{"formula": "Na2YAsO4", "sg": "P2/m", "xc": "OFR2", "formation energy [eV/atom]": -2.02}
{"formula": "MgIn4Sn4", "sg": "I4/mmm", "xc": "r2SCAN", "mean Bader basin volume (Mg) [Å³]": 8.3, "mean Bader basin volume (In) [Å³]": 26.1, "mean Bader basin volume (Sn) [Å³]": 30.7}
{"formula": "Y2PI2", "sg": "P-3m1", "xc": "r2SCAN+rVV10", "daylight through a 10 nm film [%]": 74, "width of hyperbolic range [eV]": 1.07, "mean interband ε2 from 800 to 2500 nm": 0.49}
{"formula": "Ti2ReB2", "sg": "P4/mbm", "xc": "r2SCAN", "absorption of a small sphere in water (400 to 700 nm) [μm²/μm³]": 9.5, "absorption of a small sphere in water (700 to 1350 nm) [μm²/μm³]": 4.8}
{"formula": "niobium rhodium telluride (NbRhTe5)", "sg": "Cmcm", "xc": "r2SCAN+rVV10", "plasma frequency [eV]": 3.02, "rms Fermi velocity [×10⁵ m/s]": 4.95, "resistivity times mean free path [×10⁻¹⁶ Ω m²]": 28.1, "lowest plasma frequency [eV]": 1.92, "highest plasma frequency [eV]": 4.07, "resistivity times mean free path along best axis [×10⁻¹⁶ Ω m²]": 17.1}
{"formula": "cubic Ar(100) on tetragonal CuInS2(101)", "xc": "r2SCAN+rVV10 with HSE06 band edges", "valence offset (film less substrate) [eV]": -5.27, "conduction offset (film less substrate) [eV]": 3.95}
{"formula": "intermetallic MgCo4In6", "sg": "I-42m", "xc": "r2SCAN", "field gradient Vzz (Mg) [×10²¹ V/m²]": 0.55, "field gradient's asymmetry (Mg)": 0.46, "quadrupole coupling size (Mg) [MHz]": 2.66, "highest NQR line (Mg) [MHz]": 0.768, "field gradient Vzz (Co) [×10²¹ V/m²]": 1.43, "field gradient's asymmetry (Co)": 0.94}
{"formula": "Sr7NbSi2N9", "sg": "P21/m", "xc": "r2SCAN", "hole mass (along b) [m_e]": 0.66, "hole mass (at 2° from [10−1]) [m_e]": 0.80, "hole mass (at 20° from [101]) [m_e]": 7.8}
{"formula": "calcium tin telluride (Ca2SnTe3)", "sg": "Immm", "case": "uniaxial strain ∥ [010]: +1%", "xc": "PBEsol", "lowest optical phonon at the zone centre (negative if imaginary) [cm⁻¹]": 44.51}
{"formula": "lanthanum gallium oxide (La3GaO)", "sg": "Pm-3m", "xc": "r2SCAN+rVV10", "mean Bader basin volume (La) [Å³]": 25.3, "mean Bader basin volume (Ga) [Å³]": 36.5, "mean Bader basin volume (O) [Å³]": 11.7}
{"formula": "titanite-type CaAlTaO5", "case": "substitutional manganese on the tantalum site (Mn_Ta), in the growth regime where the defect forms most readily", "xc": "r2SCAN with HSE06 band edges", "formation energy with Fermi level at valence band top (charge 0) [eV]": 2.06, "formation energy with Fermi level at valence band top (charge -1) [eV]": 3.18, "formation energy with Fermi level at valence band top (charge -2) [eV]": 7.03, "formation energy with Fermi level at valence band top (charge -3) [eV]": 11.65}
{"formula": "beta-gallium sesquioxide", "sg": "C2/m", "case": "sulfur-nitrogen pair (S_O–N_O)", "xc": "HSE06", "transition level above valence band (+3/+1) [eV]": 1.27, "transition level below conduction band (+3/+1) [eV]": 2.91, "transition level above valence band (+1/-1) [eV]": 2.94, "transition level below conduction band (+1/-1) [eV]": 1.24}
{"formula": "NH4RbSO4", "sg": "Pnma", "xc": "r2SCAN", "distance to the next valence band [eV]": 0.00}
{"formula": "Ag(O2)F", "sg": "Cmcm", "xc": "r2SCAN+rVV10 shifted to the HSE06 gap", "computed onset above band gap [eV]": 0.06, "onset of direct absorption at 10 per μm [eV]": 2.42, "direct absorption at 589 nm [per μm]": 0.00, "efficiency of an ideal solar cell 0.5 μm thick by direct absorption [%]": 14.6}
{"formula": "Ca2SeF2", "sg": "Fmmm", "xc": "HSE06", "volume [Å³/atom]": 17.7}
{"formula": "Tl2MnSiS4", "sg": "C2/c", "xc": "r2SCAN+rVV10", "hole mass (at 13° from [101]) [m_e]": 2.9, "hole mass (along b) [m_e]": 4.3, "hole mass (at 8° from [10−1]) [m_e]": 5.6}
{"formula": "BiMn3(BO3)4", "sg": "C2", "xc": "r2SCAN+U", "formation energy [eV/atom]": -2.27}
{"formula": "ordered Hf0.5Zr0.5Ag", "case": "(110) surface slab, ≈7 Å thick, Zr → Ti substitution at the outermost Zr sites", "xc": "PBEsol+DMFT", "largest lasting moment of a d shell in the paramagnet [μB]": 1.066, "largest instantaneous moment of a d shell [μB]": 1.886, "mass enhancement of the quasiparticles": 1.793}
{"formula": "BaLaCuO2(BO3)", "sg": "P4bm", "xc": "r2SCAN", "highest phonon frequency [cm-1]": 1319, "highest longitudinal phonon frequency at gamma [cm-1]": 1312, "mean phonon frequency [cm-1]": 373, "Debye temperature of the mean phonon frequency [K]": 715, "widest phonon gap [cm-1]": 281, "zero point energy [meV/atom]": 69.3}
{"formula": "D022 TiAl3", "sg": "I4/mmm", "case": "dilute Rh solute", "xc": "r2SCAN", "remark": "it replaces Ti; with a chemical potential of -1.72 eV for the replaced atom", "heat of solution from its element [eV]": -1.89}
{"formula": "intermetallic Fe14CoNi", "sg": "I4/mmm", "case": "-1% (001) biaxial strain", "xc": "PBEsol", "lattice constant a [Å]": 5.542, "lattice constant c [Å]": 11.34, "density [g/cm³]": 8.578, "mean distance to the nearest neighbour [Å]": 2.413, "shortest distance from Ni to its first shell of neighbours [Å]": 2.432, "longest distance from Ni to its first shell of neighbours [Å]": 2.432}
{"formula": "B6Sb", "sg": "R-3m", "xc": "PBEsol", "elastic constant C13 [GPa]": 52.66, "elastic constant C33 [GPa]": 306.8, "elastic constant C44 [GPa]": 133.0, "Poisson's ratio (Hill average)": 0.178, "longitudinal speed of sound in a polycrystal [km/s]": 8.985, "transverse speed of sound in a polycrystal [km/s]": 5.621}
{"formula": "intermetallic Zr2Zn3Ga3", "sg": "Pmmm", "xc": "r2SCAN", "electrons per atom (filled shells, Zr 4d)": 3.7, "band centre from the Fermi level (filled shells, Zr 4d) [eV]": -2.20, "electrons per atom (filled shells, Zn 3d)": 9.9, "band centre from the Fermi level (filled shells, Zn 3d) [eV]": -7.52, "electrons per atom (filled shells, Ga 4s)": 1.2, "band centre from the Fermi level (filled shells, Ga 4s) [eV]": -6.71}
{"formula": "β-Al0.25Ga1.75O3/β-Al1.5Ga0.5O3 on β-Al1.5Ga0.5O3(010)", "xc": "a dielectric-dependent hybrid + spin-orbit coupling", "remark": "this method failed a lab check: barrier for holes", "hole barrier from the first layer into the second [eV]": 0.200}
{"formula": "ZnGeAsP", "sg": "I2_12_12_1", "xc": "r2SCAN shifted to the HSE06 gap", "refractive index at 589 nm (along a)": 3.94, "refractive index at 589 nm (along b)": 3.92, "refractive index at 589 nm (along c)": 3.98}
{"formula": "In2Te5 (diindium pentatelluride)", "sg": "I4/m", "xc": "r2SCAN+rVV10", "elastic constant (C16) [GPa]": -5.4}
{"formula": "eta2-CuAl", "sg": "C2/m", "xc": "r2SCAN", "phonon energy below which half of the resistivity at 77 K lies [meV]": 17}
{"formula": "zirconium iridium germanide (Zr2IrGe2)", "sg": "P4/mbm", "xc": "r2SCAN", "interband ε2 (3 eV)": 17, "interband ε2 (5 eV)": 11}
{"formula": "intermetallic CaPd4Al6", "sg": "P-6m2", "xc": "r2SCAN", "unscreened plasma energy of free electrons [eV]": 5.24, "least unscreened plasma energy over polarisations [eV]": 4.06, "lowest plasmon [eV]": 2.94, "width of clear window above plasmon [eV]": 0.00, "plasmonic quality −ε1/ε2 at 633 nm": 1.1, "sunlight absorbed by an opaque piece [%]": 29}
{"formula": "Ba7H12At2", "sg": "P-6", "xc": "r2SCAN", "electrons per atom (filled shells, Ba 5p)": 6.0, "band centre from the valence band top (filled shells, Ba 5p) [eV]": -11.86, "electrons per atom (filled shells, H 1s)": 1.6, "band centre from the valence band top (filled shells, H 1s) [eV]": -1.02, "electrons per atom (filled shells, At 6p)": 5.7, "band centre from the valence band top (filled shells, At 6p) [eV]": -2.01}
{"formula": "barium bismuth plutonium oxide (BaBiPuO6)", "sg": "P-31c", "xc": "r2SCAN+U", "mean Bader basin volume (Ba) [Å³]": 26.6, "mean Bader basin volume (Bi) [Å³]": 19.2, "mean Bader basin volume (Pu) [Å³]": 13.3, "mean Bader basin volume (O) [Å³]": 17.4}
{"formula": "cesium americium chloride (Cs3Am2Cl8)", "sg": "P-1", "xc": "HSE06", "computed band gap [eV]": 0.18}